Calculations on Ba₂SrRe₂N₆ (barium strontium rhenium nitride) in #12 with r²SCAN yield a m*_DOS (electrons) of 3.1 m₀, a Nc at 300 K of 1.4e+20 cm^-3, a ΔE to next CB of 0.47 eV, a hole effective mass mh* of 2.6 m₀, a hole DOS effective mass of 4.8 m₀ and a Nv at 300 K of 2.6e+20 cm^-3. With r²SCAN, we obtain for Sr2PdPtO6 in R-3 a m*_DOS (electrons) of 9.3 m₀, a Nc at 300 K of 7.1e+20 cm^-3, a ΔE to next CB of 0.02 eV, a hole effective mass mh* of 2.5 m₀, a hole DOS effective mass of 4.1 m₀ and a Nv at 300 K of 2.1e+20 cm^-3. Calculations on C20H10F10 in P-1 with r²SCAN+rVV10 yield a m*_DOS (electrons) of 9.5 m₀, a Nc at 300 K of 7.4e+20 cm^-3, a ΔE to next CB of 2.10 eV, a hole effective mass mh* of 2.5 m₀, a hole DOS effective mass of 4.9 m₀ and a Nv at 300 K of 2.7e+20 cm^-3. Calculations on Fr₃Am(PO₄)₂ in #164 with r²SCAN yield a m*_DOS (electrons) of 16 m₀, a Nc at 300 K of 1.6e+21 cm^-3, an energy separation to the next conduction band of the same spin of 2.40 eV, a hole effective mass mh* of 28 m₀, a hole DOS effective mass of 17 m₀ and a Nv at 300 K of 1.8e+21 cm^-3. With r²SCAN+rVV10, we obtain for pyridine iodine monochloride in #2 a m*_DOS (electrons) of 5.6 m₀, a Nc at 300 K of 3.4e+20 cm^-3, a ΔE to next CB of 0.11 eV, a hole effective mass mh* of 12 m₀, a hole DOS effective mass of 13 m₀ and a Nv at 300 K of 1.1e+21 cm^-3. With r²SCAN+rVV10, we obtain for Rb₂PtI₂Br₄ in #139 a m*_DOS (electrons) of 0.48 m₀, a Nc at 300 K of 8.3e+18 cm^-3, a ΔE to next CB of 1.04 eV, a hole effective mass mh* of 1.0 m₀, a hole DOS effective mass of 3.0 m₀ and a Nv at 300 K of 1.3e+20 cm^-3. With r²SCAN, we obtain for Y4MnOS6 in P63mc a m*_DOS (electrons) of 3.0 m₀, a Nc at 300 K of 1.3e+20 cm^-3, an energy separation to the next conduction band of the same spin of 0.03 eV, a hole effective mass mh* of 2.3 m₀, a hole DOS effective mass of 3.8 m₀ and a Nv at 300 K of 1.9e+20 cm^-3. With r²SCAN, we obtain for YSc(AsO4)2 in I-4m2 a m*_DOS (electrons) of 0.59 m₀, a Nc at 300 K of 1.1e+19 cm^-3, a ΔE to next CB of 0.58 eV, a hole effective mass mh* of 3.1 m₀, a hole DOS effective mass of 4.9 m₀ and a Nv at 300 K of 2.7e+20 cm^-3. Calculations on Mn3Si3O10 in C2/c with r²SCAN+U yield a m*_DOS (electrons) of 8.2 m₀, a Nc at 300 K of 5.9e+20 cm^-3, an energy separation to the next conduction band of the same spin of 0.01 eV, a hole effective mass mh* of 31 m₀, a hole DOS effective mass of 15 m₀ and a Nv at 300 K of 1.4e+21 cm^-3. Calculations on Ca₂BiInO₆ (calcium bismuth indium oxide) in #14 with r²SCAN yield a m*_DOS (electrons) of 0.51 m₀, a Nc at 300 K of 9.2e+18 cm^-3, a ΔE to next CB of 1.42 eV, a hole effective mass mh* of 3.3 m₀, a hole DOS effective mass of 8.4 m₀ and a Nv at 300 K of 6.1e+20 cm^-3. Calculations on Na₂ZnRhF₇ (sodium zinc rhodium fluoride) in #74 with r²SCAN yield a m*_DOS (electrons) of 4.8 m₀, a Nc at 300 K of 2.6e+20 cm^-3, a ΔE to next CB of 0.11 eV, a hole effective mass mh* of 13 m₀, a hole DOS effective mass of 9.9 m₀ and a Nv at 300 K of 7.8e+20 cm^-3. Calculations on Pm5Sm3N8 in R-3m with r²SCAN yield a m*_DOS (electrons) of 0.41 m₀, a Nc at 300 K of 6.6e+18 cm^-3, a ΔE to next CB of 0.00 eV, a hole effective mass mh* of 0.45 m₀, a hole DOS effective mass of 1.2 m₀ and a Nv at 300 K of 3.3e+19 cm^-3. Calculations on sodium plumbate in #12 with r²SCAN yield a m*_DOS (electrons) of 0.34 m₀, a Nc at 300 K of 4.9e+18 cm^-3, a ΔE to next CB of 2.62 eV, a hole effective mass mh* of 6.1 m₀, a hole DOS effective mass of 14 m₀ and a Nv at 300 K of 1.3e+21 cm^-3. With r²SCAN+rVV10, we obtain for BiIn₂Se₄ (bismuth indium selenide) in #126 a m*_DOS (electrons) of 0.98 m₀, a Nc at 300 K of 2.4e+19 cm^-3, a ΔE to next CB of 0.12 eV, a hole effective mass mh* of 1.6 m₀, a hole DOS effective mass of 3.3 m₀ and a Nv at 300 K of 1.5e+20 cm^-3. Calculations on SrAgP (strontium silver phosphide) in #109 with r²SCAN yield a m*_DOS (electrons) of 3.3 m₀, a Nc at 300 K of 1.5e+20 cm^-3, a ΔE to next CB of 0.00 eV, a hole effective mass mh* of 0.52 m₀, a hole DOS effective mass of 1.6 m₀ and a Nv at 300 K of 5.1e+19 cm^-3. With r²SCAN+rVV10, we obtain for CsCuCl₂ (cesium copper chloride) in #166 a m*_DOS (electrons) of 0.69 m₀, a Nc at 300 K of 1.4e+19 cm^-3, a ΔE to next CB of 2.76 eV, a hole effective mass mh* of 13 m₀, a hole DOS effective mass of 21 m₀ and a Nv at 300 K of 2.4e+21 cm^-3. With r²SCAN+U, we obtain for Li₄Ni₅O₁₀ (lithium nickel oxide) in #2 a m*_DOS (electrons) of 4.9 m₀, a Nc at 300 K of 2.7e+20 cm^-3, an energy separation to the next conduction band of the same spin of 0.06 eV, a hole effective mass mh* of 7.8 m₀, a hole DOS effective mass of 6.8 m₀ and a Nv at 300 K of 4.5e+20 cm^-3. With r²SCAN, we obtain for CeMnAsO in P4/nmm a m*_DOS (electrons) of 6.9 m₀, a Nc at 300 K of 4.6e+20 cm^-3, an energy separation to the next conduction band of the same spin of 0.00 eV, a hole effective mass mh* of 9.9 m₀, a hole DOS effective mass of 9.0 m₀ and a Nv at 300 K of 6.7e+20 cm^-3. With r²SCAN+rVV10, we obtain for NaHAt in P-1 a m*_DOS (electrons) of 0.57 m₀, a Nc at 300 K of 1.1e+19 cm^-3, a ΔE to next CB of 0.63 eV, a hole effective mass mh* of 1.2 m₀, a hole DOS effective mass of 1.5 m₀ and a Nv at 300 K of 4.4e+19 cm^-3. Calculations on LiAcCl₄ (lithium actinium chloride) in #88 with r²SCAN+rVV10 yield a m*_DOS (electrons) of 18 m₀, a Nc at 300 K of 1.9e+21 cm^-3, a ΔE to next CB of 0.00 eV, a hole effective mass mh* of 6.3 m₀, a hole DOS effective mass of 12 m₀ and a Nv at 300 K of 9.9e+20 cm^-3. Calculations on Cs2Ni3Te4 in Fmmm with r²SCAN+rVV10 yield a m*_DOS (electrons) of 1.7 m₀, a Nc at 300 K of 5.5e+19 cm^-3, a ΔE to next CB of 0.41 eV, a hole effective mass mh* of 0.87 m₀, a hole DOS effective mass of 2.3 m₀ and a Nv at 300 K of 9e+19 cm^-3. With r²SCAN, we obtain for CuHfF6 in Fm-3m a m*_DOS (electrons) of 2.3 m₀, a Nc at 300 K of 9e+19 cm^-3, an energy separation to the next conduction band of the same spin of 4.27 eV, an energy separation to the opposite-spin conduction band minimum of 4.22 eV, a hole effective mass mh* of 2.2 m₀ and a hole DOS effective mass of 6.2 m₀. Calculations on CsGaAl2Cl8 in R-3 with r²SCAN+rVV10 yield a m*_DOS (electrons) of 0.74 m₀, a Nc at 300 K of 1.6e+19 cm^-3, a ΔE to next CB of 0.38 eV, a hole effective mass mh* of 7.4 m₀, a hole DOS effective mass of 14 m₀ and a Nv at 300 K of 1.3e+21 cm^-3. Calculations on NaPd(SO₄)₂ in #12 with r²SCAN yield a m*_DOS (electrons) of 4.8 m₀, a Nc at 300 K of 2.7e+20 cm^-3, an energy separation to the next conduction band of the same spin of 0.47 eV, a hole effective mass mh* of 6.6 m₀, a hole DOS effective mass of 7.9 m₀ and a Nv at 300 K of 5.5e+20 cm^-3.